DFT results

tetragonal Pt8Rh [I4/mmm, #139] by r2SCAN+SOC => unit cell volume 272.4 Å³, number of formula units Z 2, volume per atom 15.13 Å³
tetragonal PtRh2Hf [P4/mmm, #123] by HSE06 => unit cell volume 60.73 Å³, number of formula units Z 1, volume per atom 15.18 Å³
hexagonal Fe3Ti2Si [P63/mmc, #194] by r2SCAN => cell volume 154.8 Å³, number of atoms in the cell 12, volume per atom 12.90 Å³
Sc5Sb4S [I4/mmm] by PBEsol => cell volume V (20 atoms) 460.4 Å³
CoGa2O4 [Imma] by revTPSS => cell volume 291.5 Å³, number of formula units Z 4, volume per atom 10.41 Å³
γ-AlTi by PBEsol => unit cell volume (2 atoms) 31.54 Å³
monoclinic Al6AgCuW4 [C2/m, #12] by SOGGA => unit cell volume 352.7 Å³, number of formula units Z 2
orthorhombic Bi4Ba5 [Cmce, #64] by r2SCAN+rVV10 => cell volume V (Z = 4) 1534 Å³, volume per atom 42.60 Å³
rhombohedral ordered Mg0.25Cd0.5Hg0.25O [R3m, #160] by vdW-DF3-opt1 => unit cell volume (hexagonal axes) 366.2 Å³, number of atoms in the cell 24
orthorhombic NbO2 [Fddd, #70] by revPBE => cell volume (Z = 8) 293.4 Å³
vacancy-ordered double perovskite ZrCs2Cl6 by PET-MAD-S 1.6 (machine-learned potential) => unit cell volume (36 atoms) 1156 Å³
orthorhombic ZnSm2BaO5 [Pnma, #62] by B3LYP => unit-cell volume 543.6 Å³, number of formula units Z 4
AlF4 [I41/amd] by r2SCAN => unit cell volume (40 atoms) 451.6 Å³, volume per atom 11.29 Å³
tetragonal Au3Pt [P4/mmm, #123] by PBEsol => cell volume V 65.87 Å³, number of atoms in the cell 4
SiGe [Amm2] by r2SCAN => unit cell volume (16 atoms) 341.8 Å³
orthorhombic Sb2OS2 [Cmc21, #36] by PBEsol => conventional cell volume (20 atoms) 414.1 Å³
wolframite NbInO4 by r2SCAN => cell volume 145.1 Å³, number of atoms in the cell 12
orthorhombic SnTi2Ba3O9 [Cmmm, #65] by CHGNet 0.3.0+D3(BJ) (machine-learned potential) => cell volume (Z = 2) 401.9 Å³
monoclinic ordered Cd0.2Mg0.6Zn0.2O [Cm, #8] by SevenNet-0 (machine-learned potential) => volume of the conventional unit cell (20 atoms) 262.8 Å³
monoclinic ZnTeO4 [P2/c, #13] by r2SCAN => unit cell volume 133.8 Å³, number of formula units Z 2
tetragonal PtNi2Sc2 [P4/mbm, #127] by r2SCAN => volume of the unit cell 154.7 Å³, number of atoms in the cell 10
TiAl5 [R-3c] by LDA => unit cell volume (hexagonal axes, Z = 6) 561.6 Å³
CsAuSe2 [P4/mbm] by r2SCAN => unit cell volume (Z = 2) 263.4 Å³
rhombohedral PbCu2RhSc4 [R-3m, #166] by PBEsol => volume of the conventional unit cell (hexagonal axes) 436.8 Å³, number of atoms in the cell 24
LaRhHg2 [Cmcm] by r2SCAN => unit cell volume 364.3 Å³, number of formula units Z 4
tetragonal TaLaS4 [I41/amd, #141] by r2SCAN+rVV10 => unit-cell volume 673.7 Å³, number of atoms in the cell 24, volume per atom 28.07 Å³
orthorhombic CuFe2Zr3 [Cmmm, #65] by r2SCAN => conventional cell volume (12 atoms) 194.5 Å³
rhombohedral Hg6MgSe5Te2 [R3m, #160] by N12 => unit cell volume (hexagonal axes, 42 atoms) 1292 Å³, volume per atom 30.77 Å³
InB2N3 [P3m1] by r2SCAN => conventional cell volume 105.1 Å³, number of atoms in the cell 12
L12 Co3Nb [Pm-3m, #221] by PBE => unit cell volume 48.05 Å³, number of atoms in the cell 4
monoclinic InB3N2P2 [Cm, #8] by r2SCAN => cell volume V (32 atoms) 418.9 Å³
LuAl2 [P6/mmm] by HSE06 => unit cell volume 59.51 Å³, number of formula units Z 1